{"compound": "HfLu₂S₅", "space_group": "C2/m", "method": "r2SCAN+rVV10", "net moment [μB/formula unit]": 0.00}
{"compound": "BeLiN", "space_group": "R3m", "method": "vdW-DF3-opt2", "net moment [μB/formula unit]": 0.00}
{"compound": "AgCd2FeO4", "space_group": "P2/m", "method": "DFT (PBE)", "remark": "another spin order may be lower", "net moment [μB/formula unit]": 4.54}
{"compound": "Ca8Ga2As2Se7", "space_group": "P-3m1", "method": "r2SCAN+rVV10", "net moment [μB/formula unit]": 0.00}
{"compound": "Ni₃Co₃In₂C₂", "space_group": "P4̄m2", "method": "DFT-LDA", "net moment [μB/formula unit]": 0.47}
{"compound": "Ga₂Co₅Mn", "space_group": "I4/mmm", "method": "HSE06 hybrid DFT", "net moment [μB/formula unit]": 11.25}
{"compound": "patrónite (vanadium tetrasulphide)", "method": "r2SCAN+D4", "net moment [μB/formula unit]": 0.00}
{"compound": "shandite-type Pb₂Pd₃S₂", "method": "r2SCAN meta-GGA", "net moment [μB/formula unit]": 0.00}
{"compound": "AlCo₉Ti₂", "space_group": "P4/mmm", "method": "r2SCAN meta-GGA", "net moment [μB/formula unit]": 10.02}
{"compound": "Tc₃Cr₃La₅O₁₈", "space_group": "Cm", "method": "r2SCAN meta-GGA", "net moment [μB/formula unit]": 0.00}
{"compound": "Os3Sb2As4", "space_group": "P21", "method": "r2SCAN meta-GGA", "net moment [μB/formula unit]": 0.00}
{"compound": "Ruddlesden–Popper Zr₂Ba₃O₇", "method": "r2SCAN meta-GGA", "net moment [μB/formula unit]": 0.00}